Simulation summary

When Cr<sub>5</sub>SnSe<sub>8</sub> (Cm) is calculated with r2SCAN meta-GGA, the centroid of the occupied Se 4p PDOS (E<sub>F</sub> = 0) is -3.55 eV.